First-principles data

Nb<sub>2</sub>FeRh<sub>5</sub> in Pbam by r2SCAN -> formation energy -0.49 eV per atom